Computed values

Formula; Symmetry; Functional; Energy relative to the P4322 order [meV/atom]
SiGe; R3m, rhombohedral; DFT-r2SCAN; 1.087